First-principles data

With DFT (r2SCAN), we obtain for hexagonal Sc4SbTe3 in P63/mmc a unit-cell volume (16 atoms) of 410.7 Å³.
With MACE-MPA-0 (machine-learned potential), we obtain for HfZrNb2Se8 in P2/m a unit cell volume of 265.4 Å³ and a number of formula units Z of 1.
With r2SCAN+U, we obtain for cubic BeCo2O4 in Fd-3m a conventional cell volume of 452.5 Å³, a number of atoms in the cell of 56 and a volume per atom of 8.080 Å³.
Calculations on MgP2TiS6 in C2 with PBE+D3(BJ) (remark: not the ground state) yield a cell volume (Z = 2) of 390.7 Å³.
With vdW-DF-cx+U, we obtain for rhombohedral SrHfO3 in R3m (remark: doubtful) a cell volume V (hexagonal axes) of 207.4 Å³ and a number of formula units Z of 3.
With r2SCAN+rVV10, we obtain for orthorhombic Sc2Se2IBr in Pmm2 a unit cell volume of 172.1 Å³, a number of formula units Z of 1 and a volume per atom of 28.69 Å³.
With HSEsol, we obtain for monoclinic RbBa2Br5 in P21/c a unit cell volume of 1139 Å³ and a number of formula units Z of 4.
With DFT (r2SCAN), we obtain for Ti2Tl3 in Fdd2 a conventional cell volume of 859.6 Å³, a number of formula units Z of 8 and a volume per atom of 21.49 Å³.
Calculations on cubic Ti4PdPt3Sn4 in P-43m with DFT (LDA) yield a cell volume (Z = 1) of 228.5 Å³.
Calculations on hexagonal TaC in P63mc with PET-OMAD-S (machine-learned potential) yield a cell volume V of 110.1 Å³, a number of formula units Z of 4 and a volume per atom of 13.77 Å³.
With DFT (r2SCAN), we obtain for orthorhombic LaPdAl4 in Pmma a unit cell volume (12 atoms) of 233.2 Å³.
Calculations on monoclinic GaAlN2 in Pm with DFT-PBE yield a cell volume of 179.1 Å³ and a number of formula units Z of 4.